Formula  Space group  expt.  Method  Remark  Result
FePd (iron palladium)  I4₁/amd  FePd (CuAuI type, P4/mmm): ordered moment 2.85 μB (for Fe); FePd (P4/mmm): saturation magnetisation 1.382 T  DFT-r2SCAN  -  largest local moment 3.28 μ_B; volume magnetization μ0M 1.49 T; absolute value of the spin polarization at EF 75 %; magnetic energy difference ΔE = E_other − EFM (lowest-energy other order) 83 meV per magnetic atom
K₅HfO₃N  P2₁/c  -  DFT-r2SCAN  -  largest local moment 0.18 μ_B; volume magnetization μ0M 0.00 T; absolute value of the spin polarization at EF 0.00 %; magnetic energy difference ΔE = E_other − EFM (lowest-energy other order) -8 meV per magnetic atom
LiAgFeNbO₅  C2  -  DFT-r2SCAN  -  largest local moment 3.58 μ_B; volume magnetization μ0M 0.00 T; magnetic energy difference ΔE = E_other − EFM (lowest-energy other order) -378 meV per magnetic atom
Cd31CmPTe23S8  Cm  -  r²SCAN+rVV10  the magnetic order is undecided  largest local moment 6.67 μ_B; volume magnetization μ0M 0.04 T; magnetic energy difference ΔE = E_other − EFM (lowest-energy other order) 0.0 meV per magnetic atom
HfV₂C  I4/mmm  -  DFT-r2SCAN  -  largest local moment 0.81 μ_B; volume magnetization μ0M 0.00 T; absolute value of the spin polarization at EF 0.00 %; magnetic energy difference ΔE = E_other − EFM (lowest-energy other order) -34 meV per magnetic atom
RbNa11Rh6F36  P3  -  DFT-r2SCAN  the magnetic order is undecided  largest local moment 0.58 μ_B; volume magnetization μ0M 0.00 T; magnetic energy difference ΔE = E_other − EFM (lowest-energy other order) -1 meV per magnetic atom
CeCu4Ga4Al4  I4/mmm  -  DFT-r2SCAN  the magnetic order is undecided  largest local moment 0.87 μ_B; volume magnetization μ0M 0.00 T; absolute value of the spin polarization at EF 0.00 %
TiGeNbTe4  R3m  -  r²SCAN+rVV10  the magnetic order is undecided  largest local moment 0.38 μ_B; volume magnetization μ0M 0.06 T; absolute value of the spin polarization at EF 10 %; magnetic energy difference ΔE = E_other − EFM (lowest-energy other order) 1 meV per magnetic atom
Mn₂Co₄SiAs  P4/mmm  -  DFT-r2SCAN  -  largest local moment 3.35 μ_B; volume magnetization μ0M 1.42 T; absolute value of the spin polarization at EF 100 %; magnetic energy difference ΔE = E_other − EFM (lowest-energy other order) 208 meV per magnetic atom
KTi₅Se₈  C2/m  -  DFT-r2SCAN  the magnetic order is undecided  largest local moment 0.73 μ_B; volume magnetization μ0M 0.00 T; absolute value of the spin polarization at EF 0.00 %; magnetic energy difference ΔE = E_other − EFM (lowest-energy other order) -1 meV per magnetic atom
GaMo4Te4Se4  F-43m  -  r²SCAN+rVV10  the magnetic order is undecided  largest local moment 0.20 μ_B; volume magnetization μ0M 0.04 T
MnTe (manganese(II) telluride)  Pm-3m  MnTe (NiAs type, P63/mmc): ordered moment 5 μB (for Mn)  DFT-r2SCAN  -  largest local moment 4.40 μ_B; volume magnetization μ0M 0.00 T; absolute value of the spin polarization at EF 0.00 %; magnetic energy difference ΔE = E_other − EFM (lowest-energy other order) -141 meV per magnetic atom
PaSc₂C₂  P-3m1  -  DFT-r2SCAN  -  largest local moment 0.05 μ_B; volume magnetization μ0M 0.06 T; absolute value of the spin polarization at EF 17 %
LiCa₂Mn₂P₃  Cmcm  -  DFT-HSE06  -  largest local moment 4.09 μ_B; volume magnetization μ0M 0.00 T; magnetic energy difference ΔE = E_other − EFM (lowest-energy other order) -241 meV per magnetic atom
V₇S₈  C2/m  -  DFT-r2SCAN  the magnetic order is undecided  largest local moment 2.13 μ_B; volume magnetization μ0M 0.14 T
TiMo₆Te₆  C2/m  -  r²SCAN+rVV10  -  largest local moment 1.26 μ_B; volume magnetization μ0M 0.00 T; absolute value of the spin polarization at EF 0.00 %; magnetic energy difference ΔE = E_other − EFM (lowest-energy other order) -5 meV per magnetic atom
V₆ZnSn  I4₁/amd  -  DFT-r2SCAN  -  largest local moment 1.90 μ_B; volume magnetization μ0M 0.00 T
TcIr₃Al₄  Pmmm  -  DFT-r2SCAN  the magnetic order is undecided  largest local moment 0.62 μ_B; volume magnetization μ0M 0.08 T; absolute value of the spin polarization at EF 30 %; magnetic energy difference ΔE = E_other − EFM (lowest-energy other order) 0.0 meV per magnetic atom
SrWO₃  Pm-3m  -  DFT-r2SCAN  -  largest local moment 0.53 μ_B; volume magnetization μ0M 0.00 T; absolute value of the spin polarization at EF 0.00 %; magnetic energy difference ΔE = E_other − EFM (lowest-energy other order) -13.7 meV per magnetic atom
MnNi₁₅Al₄  P4/mmm  -  DFT-r2SCAN  -  largest local moment 3.55 μ_B; volume magnetization μ0M 0.48 T; absolute value of the spin polarization at EF 44 %; magnetic energy difference ΔE = E_other − EFM (lowest-energy other order) 12 meV per magnetic atom
Ti4Ta7Mn  P42/mmc  -  DFT-r2SCAN  -  largest local moment 3.65 μ_B; volume magnetization μ0M 0.06 T; absolute value of the spin polarization at EF 5 %; magnetic energy difference ΔE = E_other − EFM (lowest-energy other order) 13 meV per magnetic atom
La₆HfO₁₂  R-3  -  DFT-r2SCAN  -  largest local moment 0.29 μ_B; volume magnetization μ0M 0.08 T; absolute value of the spin polarization at EF 99 %; magnetic energy difference ΔE = E_other − EFM (lowest-energy other order) 13 meV per magnetic atom
Nd₂Mn₃FeSi₄  P-4m2  -  DFT-r2SCAN  4f moments left out  largest local moment 3.49 μ_B; volume magnetization μ0M 0.20 T; absolute value of the spin polarization at EF 8 %; magnetic energy difference ΔE = E_other − EFM (lowest-energy other order) -78 meV per magnetic atom
Sc5Ge2Se2  Cmce  -  r²SCAN+rVV10  -  largest local moment 0.33 μ_B; volume magnetization μ0M 0.15 T; absolute value of the spin polarization at EF 25 %; magnetic energy difference ΔE = E_other − EFM (lowest-energy other order) 5 meV per magnetic atom
Ti₃Tl  I4/mmm  -  DFT-r2SCAN  -  largest local moment 0.81 μ_B; volume magnetization μ0M 0.00 T; absolute value of the spin polarization at EF 0.00 %
Fe₃ZnC  R-3m  -  DFT-r2SCAN  -  largest local moment 2.42 μ_B; volume magnetization μ0M 0.00 T; absolute value of the spin polarization at EF 0.00 %; magnetic energy difference ΔE = E_other − EFM (lowest-energy other order) -96 meV per magnetic atom
Mn₇HfO₁₂  Pa-3  -  r²SCAN+U  -  largest local moment 3.89 μ_B; volume magnetization μ0M 1.51 T; absolute value of the spin polarization at EF 100 %; magnetic energy difference ΔE = E_other − EFM (lowest-energy other order) 4 meV per magnetic atom
Mg3NiO4  Pm-3m  -  r²SCAN+U  -  largest local moment 1.65 μ_B; volume magnetization μ0M 0.00 T; magnetic energy difference ΔE = E_other − EFM (lowest-energy other order) -138 meV per magnetic atom
Y₅B₂  P2₁/c  -  DFT-r2SCAN  the magnetic order is undecided  largest local moment 0.33 μ_B; volume magnetization μ0M 0.00 T; absolute value of the spin polarization at EF 0.00 %; magnetic energy difference ΔE = E_other − EFM (lowest-energy other order) -2 meV per magnetic atom
K₂Mn₃Fe₂O₁₀  C2/m  -  r²SCAN+U  the magnetic order is undecided  largest local moment 3.97 μ_B; volume magnetization μ0M 0.05 T; magnetic energy difference ΔE = E_other − EFM (lowest-energy other order) -34 meV per magnetic atom
Mg10MnBi6Te2  P3m1  -  r²SCAN+rVV10  -  largest local moment 4.33 μ_B; volume magnetization μ0M 0.00 T; magnetic energy difference ΔE = E_other − EFM (lowest-energy other order) -70 meV per magnetic atom
CuPdO2  P42/mmc  -  r²SCAN+U  -  largest local moment 0.62 μ_B; volume magnetization μ0M 0.00 T; magnetic energy difference ΔE = E_other − EFM (lowest-energy other order) -52.2 meV per magnetic atom